Computed values

Crystal, Space group, Method, Rate of change of the band gap with pressure [meV/GPa], Theoretical volume deformation potential of the band gap aV [eV], Theoretical slope of the minimum direct gap vs. ln(V/V0) [eV], Bulk modulus B [GPa]
Zr3O3N2, Cm, r2SCAN meta-GGA, 5.7, -1.04, -1.09, 184